Computed values

[DFT (r2SCAN)] monoclinic NaPrP₂S₆ (space group P2₁/c, #14): P–S nearest-neighbor distance = 2.00 Å, Pr–S nearest-neighbor distance = 2.95 Å, Na–S nearest-neighbor distance = 2.97 Å
[DFT (r2SCAN)] orthorhombic La₂In₂Si (space group Cmcm, #63): In–Si nearest-neighbor distance = 2.66 Å, shortest In–In bond length = 2.76 Å, La–Si nearest-neighbor distance = 3.18 Å, La–In nearest-neighbor distance = 3.33 Å
[DFT (r2SCAN)] hexagonal Ba₂PdCuP₂ (space group P6̄m2, #187): Cu–P nearest-neighbor distance = 2.43 Å, Pd–P nearest-neighbor distance = 2.43 Å, Ba–Pd nearest-neighbor distance = 3.37 Å
[DFT (r2SCAN)] orthorhombic La₃Pd₄ (space group Cmcm, #63): shortest Pd–Pd bond length = 2.86 Å, La–Pd nearest-neighbor distance = 2.96 Å
[r2SCAN+rVV10] tetragonal Al₂Se₅ (space group I4/m, #87): Al–Se nearest-neighbor distance = 2.41 Å, shortest Se–Se bond length = 2.67 Å
[r2SCAN+rVV10] orthorhombic AgGe₂Te₃ (space group Immm, #71): Ge–Te nearest-neighbor distance = 2.89 Å, Ag–Te nearest-neighbor distance = 2.91 Å
[r2SCAN+U] monoclinic Co₂P₃O₁₀ (space group C2/c, #15): P–O nearest-neighbor distance = 1.50 Å, Co–O nearest-neighbor distance = 1.90 Å
[DFT (r2SCAN)] tetragonal VMnIr₂ (space group P4/mmm, #123): Mn–Ir nearest-neighbor distance = 2.65 Å, V–Ir nearest-neighbor distance = 2.65 Å
[DFT (r2SCAN)] monoclinic Ta₈Nb₃ (space group C2/m, #12): Ta–Nb nearest-neighbor distance = 2.82 Å
[DFT (r2SCAN)] tetragonal TiNbGe₂Sb₂ (space group P4mm, #99): shortest Ge–Ge bond length = 2.63 Å, Ti–Ge nearest-neighbor distance = 2.74 Å, Nb–Ge nearest-neighbor distance = 2.76 Å, Ti–Sb nearest-neighbor distance = 2.85 Å, Nb–Sb nearest-neighbor distance = 2.88 Å
[DFT (r2SCAN)] NbFe4Al (space group F-43m): shortest Fe–Fe bond length = 2.39 Å, Fe–Al nearest-neighbor distance = 2.81 Å, Nb–Fe nearest-neighbor distance = 2.82 Å
[r2SCAN+rVV10] orthorhombic Pb₂Cu₃O₂(NO₃)₂(SeO₃)₂ (space group Cmc2₁, #36): N–O nearest-neighbor distance = 1.25 Å, Se–O nearest-neighbor distance = 1.70 Å, Cu–O nearest-neighbor distance = 1.90 Å, Pb–O nearest-neighbor distance = 2.39 Å